Calculated properties

- NiRhAs (Pnma): r2SCAN n(Ni 3d) per atom summed over filled states 8.9, mean energy of the filled nickel 3d states measured from the Fermi level -2.30 eV, n(Rh 4d) per atom summed over filled states 8.3, mean energy of the filled rhodium 4d states measured from the Fermi level -2.71 eV, n(As 4s) per atom summed over filled states 1.6, mean energy of the filled arsenic 4s states measured from the Fermi level -13.03 eV
- LaP5O14 (P1): r2SCAN n(O 2p) per atom summed over filled states 5.0, O 2p-band center vs. VBM (occupied states) -2.98 eV
- VCr3 (Cmcm): r2SCAN n(V 3d) per atom summed over filled states 3.9, mean energy of the filled vanadium 3d states measured from the Fermi level -1.45 eV, n(Cr 3d) per atom summed over filled states 5.1, mean energy of the filled chromium 3d states measured from the Fermi level -1.83 eV
- Sr2PtInO6 (P21/c): r2SCAN n(Pt 5d) per atom summed over filled states 7.3, mean energy of the filled platinum 5d states measured from the Fermi level -4.28 eV, n(In 5s) per atom summed over filled states 0.5, mean energy of the filled indium 5s states measured from the Fermi level -6.09 eV, n(In 5p) per atom summed over filled states 0.7, mean energy of the filled indium 5p states measured from the Fermi level -4.02 eV
- LaAlSi (P-6m2): r2SCAN n(La 5d) per atom summed over filled states 2.3, mean energy of the filled lanthanum 5d states measured from the Fermi level -2.22 eV, n(La 4f) per atom summed over filled states 0.1, mean energy of the filled lanthanum 4f states measured from the Fermi level -2.09 eV, n(Al 3p) per atom summed over filled states 2.0, mean energy of the filled aluminum 3p states measured from the Fermi level -3.47 eV
- Tl2Sn2S3 (C2/c): r2SCAN+rVV10 n(S 3p) per atom summed over filled states 4.6, S 3p-band center vs. VBM (occupied states) -2.69 eV
- PrPm3Sm2N6 (C2/m): r2SCAN n(N 2p) per atom summed over filled states 4.1, N 2p-band center vs. VBM (occupied states) -1.57 eV
- Cs2Na3H5 (C2/m): r2SCAN n(Cs 5p) per atom summed over filled states 6.0, Cs 5p-band center vs. VBM (occupied states) -8.01 eV, n(H 1s) per atom summed over filled states 1.6, H 1s-band center vs. VBM (occupied states) -0.63 eV
- C20H22N2O (P1): r2SCAN+rVV10 n(N 2p) per atom summed over filled states 3.5, N 2p-band center vs. VBM (occupied states) -5.20 eV
- Y3In2Ga2 (C2/m): r2SCAN n(Y 4d) per atom summed over filled states 2.0, mean energy of the filled yttrium 4d states measured from the Fermi level -1.73 eV, n(In 5s) per atom summed over filled states 1.1, mean energy of the filled indium 5s states measured from the Fermi level -5.73 eV, n(In 5p) per atom summed over filled states 2.3, mean energy of the filled indium 5p states measured from the Fermi level -2.07 eV
- Ce2SnBr8 (C2/m): r2SCAN+rVV10 n(Ce 5d) per atom summed over filled states 1.6, n(Ce 4f) per atom summed over filled states 1.2, Ce 4f-band center vs. VBM (occupied states) -0.24 eV, n(Sn 5s) per atom summed over filled states 2.0, Sn 5s-band center vs. VBM (occupied states) -5.41 eV, n(Sn 5p) per atom summed over filled states 1.4
- Ba2Sr6Pt (Fm-3m): r2SCAN n(Ba 5p) per atom summed over filled states 6.0, mean energy of the filled barium 5p states measured from the Fermi level -14.78 eV, n(Pt 5d) per atom summed over filled states 9.6, mean energy of the filled platinum 5d states measured from the Fermi level -3.08 eV
- Ti2NiRhSb2 (R3m): r2SCAN n(Sb 5s) per atom summed over filled states 1.5, mean energy of the filled antimony 5s states measured from the Fermi level -11.10 eV, n(Sb 5p) per atom summed over filled states 3.8, mean energy of the filled antimony 5p states measured from the Fermi level -4.52 eV
- Sc2Co3Si (P63/mmc): r2SCAN n(Sc 3d) per atom summed over filled states 2.0, mean energy of the filled scandium 3d states measured from the Fermi level -2.28 eV, n(Co 3d) per atom summed over filled states 7.8, mean energy of the filled cobalt 3d states measured from the Fermi level -2.56 eV, n(Si 3p) per atom summed over filled states 3.4, mean energy of the filled silicon 3p states measured from the Fermi level -3.72 eV
- Rb2AgVBr6 (C2/m): r2SCAN+U+rVV10 n(Br 4p) per atom summed over filled states 5.5, Br 4p-band center vs. VBM (occupied states) -2.33 eV
- CsKCdCl4 (P21/m): r2SCAN+rVV10 n(Cs 5p) per atom summed over filled states 6.0, Cs 5p-band center vs. VBM (occupied states) -6.06 eV, n(K 3p) per atom summed over filled states 6.0, K 3p-band center vs. VBM (occupied states) -11.35 eV, n(Cd 4d) per atom summed over filled states 10, Cd 4d-band center vs. VBM (occupied states) -6.56 eV
- Bi3(TeO6)(BO3) (P63): r2SCAN n(Bi 6s) per atom summed over filled states 1.8, Bi 6s-band center vs. VBM (occupied states) -7.97 eV, n(Bi 6p) per atom summed over filled states 1.3, Bi 6p-band center vs. VBM (occupied states) -3.79 eV, n(B 2p) per atom summed over filled states 1.0, B 2p-band center vs. VBM (occupied states) -4.73 eV
- Li2PaWO6 (P-1): r2SCAN n(Pa 6d) per atom summed over filled states 1.6, mean energy of the filled protactinium 6d states measured from the Fermi level -6.37 eV, n(Pa 5f) per atom summed over filled states 1.5, mean energy of the filled protactinium 5f states measured from the Fermi level -4.74 eV, n(W 5d) per atom summed over filled states 3.3, mean energy of the filled tungsten 5d states measured from the Fermi level -6.21 eV
- GeSb2Se4 (R-3m): r2SCAN+rVV10 n(Ge 4s) per atom summed over filled states 1.9, Ge 4s-band center vs. VBM (occupied states) -7.25 eV, n(Ge 4p) per atom summed over filled states 1.9, n(Sb 5s) per atom summed over filled states 1.9, Sb 5s-band center vs. VBM (occupied states) -8.89 eV, n(Sb 5p) per atom summed over filled states 2.5
- TiRhZn (P-3m1): r2SCAN n(Ti 3d) per atom summed over filled states 3.0, mean energy of the filled titanium 3d states measured from the Fermi level -2.38 eV, n(Rh 4d) per atom summed over filled states 8.4, mean energy of the filled rhodium 4d states measured from the Fermi level -3.29 eV, n(Zn 3d) per atom summed over filled states 9.9, mean energy of the filled zinc 3d states measured from the Fermi level -7.55 eV
- Sr5Ga2Al3Sn (P-6m2): r2SCAN n(Sn 5s) per atom summed over filled states 1.7, mean energy of the filled tin 5s states measured from the Fermi level -6.68 eV, n(Sn 5p) per atom summed over filled states 4.2, mean energy of the filled tin 5p states measured from the Fermi level -1.22 eV
- YCrGeO5 (Pbam): r2SCAN+U n(Y 4d) per atom summed over filled states 1.1, Y 4d-band center vs. VBM (occupied states) -3.82 eV, n(Cr 3d) per atom summed over filled states 4.1, Cr 3d-band center vs. VBM (occupied states) -2.03 eV, n(Ge 4s) per atom summed over filled states 0.6, Ge 4s-band center vs. VBM (occupied states) -8.49 eV
- Ba3ScZr2O9 (P-3m1): r2SCAN n(Ba 5p) per atom summed over filled states 5.9, mean energy of the filled barium 5p states measured from the Fermi level -10.50 eV, n(Sc 3d) per atom summed over filled states 1.2, mean energy of the filled scandium 3d states measured from the Fermi level -2.10 eV, n(Zr 4d) per atom summed over filled states 1.9, mean energy of the filled zirconium 4d states measured from the Fermi level -2.60 eV
- Sc6As2Se3S (C2/m): r2SCAN n(Se 4p) per atom summed over filled states 4.8, mean energy of the filled selenium 4p states measured from the Fermi level -4.87 eV, n(S 3p) per atom summed over filled states 4.7, mean energy of the filled sulfur 3p states measured from the Fermi level -5.77 eV